First-principles data

- Cr1 La1 O6 Sb1 (Cc, no. 9), T = 600 K: r²SCAN+U phonon frequency below which 50% of the heat is carried 60 cm⁻¹, phonon frequency below which 90% of the heat is carried 222 cm⁻¹
- strontium orthostannate (Pbam, no. 55), T = 600 K: r2SCAN phonon frequency below which 50% of the heat is carried 60 cm⁻¹, phonon frequency below which 90% of the heat is carried 185 cm⁻¹
- tetragonal thallium indium ditelluride (I4/mcm, no. 140), T = 300 K: r²SCAN+rVV10 phonon frequency below which 50% of the heat is carried 40 cm⁻¹, phonon frequency below which 90% of the heat is carried 155 cm⁻¹
- BiGeSbO6 (P312), at 600 K: r2SCAN phonon frequency below which 50% of the heat is carried 72 cm⁻¹, phonon frequency below which 90% of the heat is carried 361 cm⁻¹
- BiS2 (C2/m), at 300 K: r²SCAN+rVV10 phonon frequency below which 50% of the heat is carried 30 cm⁻¹, phonon frequency below which 90% of the heat is carried 104 cm⁻¹
- Fe1 Ge1 Mg1 O4 (Imma, no. 74), T = 300 K: r²SCAN+U phonon frequency below which 50% of the heat is carried 88 cm⁻¹, phonon frequency below which 90% of the heat is carried 208 cm⁻¹
- magnesium cobalt fluoride (Mg2CoF6) (R3, no. 146), T = 300 K: r²SCAN+U phonon frequency below which 50% of the heat is carried 62 cm⁻¹, phonon frequency below which 90% of the heat is carried 173 cm⁻¹
- Mn2FeNbO6 (R3), at 300 K: r²SCAN+U phonon frequency below which 50% of the heat is carried 70 cm⁻¹, phonon frequency below which 90% of the heat is carried 178 cm⁻¹
- AgCdInSe3 (Cm), at 300 K: r²SCAN+rVV10 phonon frequency below which 50% of the heat is carried 32 cm⁻¹, phonon frequency below which 90% of the heat is carried 97 cm⁻¹
- BaNb2O3(PO4)2 (R-3c), at 300 K: r2SCAN phonon frequency below which 50% of the heat is carried 73 cm⁻¹, phonon frequency below which 90% of the heat is carried 398 cm⁻¹
- NiCo2SiO4 (Cm), at 600 K: r²SCAN+U phonon frequency below which 50% of the heat is carried 65 cm⁻¹, phonon frequency below which 90% of the heat is carried 153 cm⁻¹
- Ruddlesden-Popper SrLa2Al2O7 (I4/mmm, no. 139), T = 600 K: r2SCAN phonon frequency below which 50% of the heat is carried 102 cm⁻¹, phonon frequency below which 90% of the heat is carried 461 cm⁻¹
- Hf2 S1 Se3 (Pmn2_1, no. 31), T = 300 K: r²SCAN+rVV10 phonon frequency below which 50% of the heat is carried 36 cm⁻¹, phonon frequency below which 90% of the heat is carried 95 cm⁻¹
- O9 Si3 Sr1 Ti1 (P-6c2, no. 188), T = 600 K: r2SCAN phonon frequency below which 50% of the heat is carried 96 cm⁻¹, phonon frequency below which 90% of the heat is carried 429 cm⁻¹
- zirconium(IV) nitride (R-3m, no. 166), T = 300 K: r2SCAN phonon frequency below which 50% of the heat is carried 104 cm⁻¹, phonon frequency below which 90% of the heat is carried 366 cm⁻¹
- Mg2P2Se6 (R-3), at 600 K: r²SCAN+rVV10 phonon frequency below which 50% of the heat is carried 46 cm⁻¹, phonon frequency below which 90% of the heat is carried 83 cm⁻¹